DFT results

Compound & Space group & Theory & Remark & Result \\
\hline
rhombohedral CuAuF$_6$ & R$\bar{3}$ & r2SCAN meta-GGA & - & net magnetisation 0.00 μB per formula unit \\
rhombohedral Ba$_3$Gd$_4$O$_9$ & R32 & r2SCAN meta-GGA & - & total magnetic moment per formula unit 0.00 μB \\
orthorhombic Sc$_2$SeS$_2$ & Fddd & r2SCAN+rVV10 & - & total magnetic moment 0.00 μB per formula unit \\
monoclinic ScSn$_2$TaO$_6$ & Pc & r2SCAN+rVV10 & - & total spin moment per formula unit 0.00 μB \\
double perovskite barium yttrium tantalate & Fm$\bar{3}$m & HSE06 hybrid DFT & - & total spin moment 0.00 μB/formula unit \\
tetragonal ZnGa$_2$SiN$_4$ & I$\bar{4}$2m & r2SCAN meta-GGA & - & total magnetic moment 0.00 μB per formula unit \\
rhombohedral Hf$_3$NbCo$_8$ & R3m & r2SCAN meta-GGA & - & magnetic moment 9.25 μB/formula unit \\
monoclinic BaCrSiO$_5$ & C2/c & PBE+U & another spin order may be lower & net moment per formula unit 2.0 μB \\